Simulation summary

Calculations on monoclinic Bi$_{3}$MnO$_{7}$ (space group Pm) with r²SCAN+U and HSE06 (remark: signs depend on the cell's orientation) yield a piezoelectric stress constant (e$_{31}$) of 0.60 C m⁻², a piezoelectric stress constant (e$_{32}$) of 0.44 C m⁻², a piezoelectric stress constant (e$_{33}$) of 1.07 C m⁻² and a piezoelectric stress constant (e$_{35}$) of -0.27 C m⁻².
Calculations on cubic AlCr$_{4}$CuS$_{8}$ (space group F-43m) with r²SCAN and HSE06 (remark: signs depend on the cell's orientation) yield a piezoelectric stress constant (e$_{14}$) of -0.01 C m⁻².